First-principles data

r2SCAN with HSE06 band edges predicts that W on Nb's site in CuNbO3 (space group C2/m) (site 4i at 0.25 0 0.73) (remark: further charges may be stable) has a unpaired electrons (charge +1) of 0.00 and a unpaired electrons (charge 0) of 1. r2SCAN with HSE06 band edges gives O vacancy in Ca9CdO10 (space group C2/m) (site 8j at 0.25 0.1 0.25) (remark: further charges may be stable) a unpaired electrons (charge +2) of 0.00, a unpaired electrons (charge +1) of 1 and a unpaired electrons (charge 0) of 0.00. r2SCAN with HSE06 band edges predicts that O on F's site in AgSO3F (space group P21) (site 2a at 0.26 0.12 0.53) (remark: further charges may be stable) has a unpaired electrons (charge 0) of 1 and a unpaired electrons (charge -1) of 0.00. r2SCAN+rVV10 with HSE06 band edges gives substitutional N on the Se site (N_Se) in cubic Mg3HgSe4 (space group #215) (remark: further charges may be stable) a unpaired electrons (charge +3) of 0.00, a unpaired electrons (charge +1) of 0.00, a unpaired electrons (charge 0) of 1 and a unpaired electrons (charge -1) of 0.00. r2SCAN with HSE06 band edges gives substitutional La on the Sr site (La_Sr) in rhombohedral Ba3SrZn2W2O12 (space group #160) (remark: further charges may be stable) a unpaired electrons (charge +1) of 0.00 and a unpaired electrons (charge 0) of 1. r2SCAN with HSE06 band edges predicts that a N-on-Ga antisite defect (N_Ga) in monoclinic Ga3AlN4 (space group #6) (Wyckoff position 1b at (0.0, 0.5, 0.5)) (remark: further charges may be stable) has a unpaired electrons (charge +2) of 0.00, a unpaired electrons (charge +1) of 1, a unpaired electrons (charge 0) of 0.00 and a unpaired electrons (charge -1) of 1. r2SCAN+rVV10 with HSE06 band edges gives substitutional S on the Br site (S_Br) in tetragonal K2SeBr6 (space group #128) (4e site (0, 0, 0.24)) a unpaired electrons (charge +1) of 0.00, a unpaired electrons (charge 0) of 1 and a unpaired electrons (charge -1) of 0.00. r2SCAN with HSE06 band edges predicts that substitutional N on the O site (N_O) in langasite-type Ca3Al3NbSi2O14 (6g site at (0.09, 0.23, 0.76)) has a unpaired electrons (charge +3) of 0.00, a unpaired electrons (charge +2) of 1, a unpaired electrons (charge +1) of 0.00, a unpaired electrons (charge 0) of 1 and a unpaired electrons (charge -1) of 0.00. r2SCAN with HSE06 band edges predicts that substitutional Li on the Ca site (Li_Ca) in triclinic Ca2Mg(PO4)2·2H2O (space group #2) (remark: further charges may be stable) has a unpaired electrons (charge 0) of 1 and a unpaired electrons (charge -1) of 0.00. r2SCAN with HSE06 band edges gives a P-site vacancy (V_P) in triclinic SrSi7P10 (space group #1) (at (0.55, 0.16, 0.91), Wyckoff 1a) a unpaired electrons (charge +1) of 0.00, a unpaired electrons (charge 0) of 1 and a unpaired electrons (charge -1) of 0.00. r2SCAN with HSE06 band edges gives a W-site vacancy (V_W) in tetragonal Sr2MgWO6 a unpaired electrons (charge +4) of 2, a unpaired electrons (charge +3) of 1, a unpaired electrons (charge +1) of 1, a unpaired electrons (charge 0) of 0.00 and a unpaired electrons (charge -2) of 0.00. r2SCAN with HSE06 band edges gives substitutional Cr on the Sn site (Cr_Sn) in monoclinic Be2Sn2As3P (space group #5) a unpaired electrons (charge 0) of 2, a unpaired electrons (charge -1) of 3 and a unpaired electrons (charge -2) of 4. r2SCAN with HSE06 band edges gives a native O interstitial (O_i) in rhombohedral Mg3V2O8 (space group #166) a unpaired electrons (charge +3) of 1, a unpaired electrons (charge +1) of 1, a unpaired electrons (charge 0) of 0.00, a unpaired electrons (charge -1) of 1 and a unpaired electrons (charge -2) of 0.00. r2SCAN with HSE06 band edges gives a F-site vacancy (V_F) in orthorhombic Mg5(BO3)3F (space group #62) a unpaired electrons (charge +1) of 0.00, a unpaired electrons (charge 0) of 1 and a unpaired electrons (charge -1) of 0.00. r2SCAN with HSE06 band edges predicts that O vacancy in Sr2Bi2O5 (space group P21/m) (site 4f at 0.17 0.51 0.41) (remark: further charges may be stable) has a unpaired electrons (charge +2) of 0.00, a unpaired electrons (charge +1) of 1 and a unpaired electrons (charge 0) of 0.00. r2SCAN+rVV10 with HSE06 band edges predicts that I vacancy in C11H10Cu2I2N2S (space group P-1) (site 2i at 0.4 0.23 0.56) (remark: further charges may be stable) has a unpaired electrons (charge +1) of 0.00 and a unpaired electrons (charge 0) of 1. r2SCAN with HSE06 band edges predicts that substitutional Mn on the W site (Mn_W) in monoclinic YWN3 (space group #11) (remark: further charges may be stable) has a unpaired electrons (charge 0) of 1, a unpaired electrons (charge -1) of 2 and a unpaired electrons (charge -2) of 3. r2SCAN with HSE06 band edges predicts that substitutional F on the O site (F_O) in tetragonal Li4UO5 (space group #87) (site multiplicity 8, Wyckoff letter h, frac. coords 0.09 0.71 0) has a unpaired electrons (charge +1) of 0.00 and a unpaired electrons (charge 0) of 1. r2SCAN+rVV10 with HSE06 band edges predicts that N on Te's site in BaGaAlTe4 (space group P4/nbm) (remark: further charges may be stable) has a unpaired electrons (charge 0) of 1 and a unpaired electrons (charge -1) of 0.00. r2SCAN with HSE06 band edges predicts that an Al-on-Sc antisite defect (Al_Sc) in ScAlO3 perovskite (remark: further charges may be stable) has a unpaired electrons (charge +2) of 0.00, a unpaired electrons (charge +1) of 1 and a unpaired electrons (charge 0) of 0.00. r2SCAN with HSE06 band edges gives a native Ta interstitial (Ta_i) in monoclinic Ca4Ta2O9 (space group #14) a unpaired electrons (charge +5) of 0.00, a unpaired electrons (charge +4) of 1, a unpaired electrons (charge +3) of 0.00 and a unpaired electrons (charge +1) of 0.00. r2SCAN with HSE06 band edges predicts that In vacancy in In3GaO6 (space group Ia-3) has a unpaired electrons (charge -3) of 0.00. r2SCAN+rVV10 with HSE06 band edges predicts that a P-site vacancy (V_P) in rhombohedral Na4HgP2 (space group #166) has a unpaired electrons (charge +1) of 0.00 and a unpaired electrons (charge 0) of 1. r2SCAN with HSE06 band edges predicts that an O-site vacancy (V_O) in double perovskite Sr2ZnWO6 (space group #14) (4e site (0.31, 0.24, 0.03)) (remark: The perfect crystal gains by a distortion that a defect or a carrier set off in another calculation, so it is probably unstable at 0 K, and these numbers are for the undistorted form) has a unpaired electrons (charge +2) of 0.00, a unpaired electrons (charge 0) of 0.00 and a unpaired electrons (charge -1) of 1.